DFT results

At the revTPSS level, CNTa$_{2}$ [I4$_{1}$/amd] (remark: doubtful: it includes the strain energy of another functional's geometry) shows a structural energy difference relative to the P3m1 form of -541.6 meV atom⁻¹.